Within r²SCAN, MgPd3Au [No. 15] is found to have a volume of 15.7 Å³ per atom.
In4SbTe3 [No. 139] was studied in HSE, where its N(E) within ~0.2 eV of EF equals 0.314 states/eV per atom.
Within HSE06 + spin-orbit coupling, holes in Hg2CdTe3 [Cc] is found to have a Seebeck coefficient (1e+18 cm⁻³ doping, 300 K) of 418 uV/K, a Seebeck coefficient (1e+19 cm⁻³ doping, 300 K) of 240 uV/K, a Seebeck coefficient (1e+20 cm⁻³ doping, 300 K) of 86 uV/K and a Seebeck coefficient (1e+21 cm⁻³ doping, 300 K) of 27 uV/K.
Within r²SCAN, Sc3MgC [No. 194] is found to have an orbital-resolved DOS at EF for Sc 3d (eV⁻¹ per Sc atom) of 0.46 and an orbital-resolved DOS at EF for C 2p (eV⁻¹ per C atom) of 0.057.
Within GGA-PBEsol, scheelite-type SrZnF4 is found to have an enthalpy of formation of -3.10 eV per atom.
Within r2SCAN with the gap of HSE06, with independent particles, NaScGe2O6 [No. 15] is found to have a highest principal refractive index n_max (λ → ∞) of 1.78 and an oscillator energy in the single-oscillator model of refractive index dispersion of 10.7 eV.
TiV4Mo [F-43m] was studied in HSE, where its wavenumber of the lowest-lying optical phonon at the Brillouin zone centre (negative if imaginary) equals 50.90 cm⁻¹.
Within AM05, Hf6Nb2CrIn3 [No. 65] is found to have a calculated band gap of 0.00 eV.
Within r²SCAN, MgNiSn [No. 129] is found to have a CIELAB lightness L* of 66, a colour parameter a* of 15, a CIELAB b* of -4 and a CIELAB chroma of 16.
Mobile electrons in Mg2CdZn2Te5 [No. 119] was studied in HSE06 + spin-orbit coupling, where its Seebeck coefficient (1e+18 cm⁻³ doping, 900 K) equals -401 uV/K, its Seebeck coefficient (1e+19 cm⁻³ doping, 900 K) equals -214 uV/K and its Seebeck coefficient (1e+20 cm⁻³ doping, 900 K) equals -94 uV/K.
Within r2SCAN+rVV10 shifted to the HSE06 gap, Ba4SrS5 [No. 71] is found to have a direct-transition absorption onset at α = 1 × 10⁴ cm⁻¹ of 3.29 eV, a calculated absorption onset relative to the band gap of 0.14 eV, a direct-transition absorption onset at α = 10 × 10⁴ cm⁻¹ of 3.60 eV, a direct-transition absorption coefficient α(589 nm) of 0.00 per μm and a maximum theoretical PV efficiency for a 0.5-micrometer-thick absorber (direct absorption only) of 2.3 %.
AuInS2 [No. 62] was studied in r2SCAN+rVV10, where its calculated band gap equals 1.28 eV.
Within GGA-PBEsol, Cd2Be2S3Se [No. 160] is found to have a wavenumber of the lowest-lying optical phonon at the Brillouin zone centre (negative if imaginary) of 33.10 cm⁻¹, an average electronic part of the relative permittivity of 6.143 and an orientationally averaged refractive index in the long-wavelength limit of 2.478.
InGaNSb [No. 31] was studied in MACE-MPA-0 (machine-learned potential), where its isotropic shear modulus μ (Hill approximation) equals 20.88 GPa, its aggregate Young's modulus Y (VRH) equals 55.75 GPa, its Poisson's ratio (Hill) equals 0.335, its polycrystalline longitudinal sound velocity equals 3.719 km/s, its isotropic aggregate VS equals 1.851 km/s and its elastic-constant Debye temperature TD equals 221.3 K.
Within AFQMC, Ba3BeN2O [No. 123] is found to have a cohesive energy Ec of 4.460 eV per atom.
cubic ZrO2(111) on an orthorhombic MgB7(001) substrate was studied in r2SCAN+rVV10 with HSE06 band edges, where its barrier height for holes going from the film to the substrate equals -2.38 eV and its barrier height for electrons going from the substrate to the film equals 0.46 eV.